Formula; Symmetry; Method; Refractive index for light polarized perpendicular to the c axis; Refractive index for light polarized along the c axis; measured
HgGeS; P3m1; r2SCAN and r2SCAN+rVV10; 3.487; 2.989; -
ZnSe; R3m, rhombohedral; DFT (r2SCAN); 2.508; 2.525; ZnSe (F-43m): refractive index 2.62 (average index, visible), refractive index 2.4 (mean value)